cubic CaLaAl4 [F-43m, no. 216] | mBEEF | unit cell volume: 521.1 Å³ | number of formula units Z: 4